Calculated properties

Within DFT (r2SCAN), O8PbSe2Zn (R-3) is found to have a cell volume per atom of 13 Å^3/atom.
Ca6Rh2Sn (Immm) was studied in DFT (r2SCAN), where its μ_0M equals 0.060 T and its spin polarization P at the Fermi energy equals -49 %.